Computed values

hybrid DFT (HSE06) run on RbIrCl6 (R-3m) finished: max abs(m) in Ir atomic spheres = 0.99 Bohr magnetons
hybrid DFT (HSE06) run on InIr2Y2 (Immm), +3% equibiaxial strain in (100) finished: min. optical phonon freq. at Γ (imag. as negative) = 75.75 1/cm
r2SCAN+rVV10 with HSE06 band edges run on Fm-3m HfO2(111) on Fm-3m K2O(111) finished: valence band lineup (HfO2 measured from K2O) = -4.33 eV, conduction band lineup (HfO2 measured from K2O) = -2.11 eV
DFT (r2SCAN) run on TaRhAu (Imm2) finished: DOS at EF with SOC = 0.40 per eV per atom